Task: estimate the r2SCAN+rVV10 result for barium lanthanum sulfide (Ba5LaS6) (C2/m, monoclinic).
Answer: partial DOS of Ba 5d states at E_F per eV and Ba atom 0.39, partial DOS of La 5d states at E_F per eV and La atom 0.50, partial DOS of La 4f states at E_F per eV and La atom 0.069 and partial DOS of S 3p states at E_F per eV and S atom 0.022